crystal  symmetry  system  method  electronic DOS in a window of about ±0.4 eV centered on the Fermi energy [states/eV per atom]
BaSr2Ca2Mg  I-4m2, no. 119  -  r2SCAN+SOC  1.166
Rh3Sn4  R-3m, no. 166  substitutional copper impurity at the rhodium site (Cu_Rh) (next to 2 Rh and 6 Sn), 1 in every 12 substituted  HSE06  0.312